Calculated properties

M-type LuTaO4 [C2/c], Mg on Lu's site, in the growth that favours it most
functional: r²SCAN with HSE06 band edges
formation energy with Fermi level in mid gap: 0.44 eV

GaCdSbS [R3m, no. 160], gallium-on-cadmium antisite, at the chemical potential limit most favorable to the defect
functional: r²SCAN+rVV10 with HSE06 band edges
remark: further charges may be stable
formation energy with Fermi level in mid gap: 0.76 eV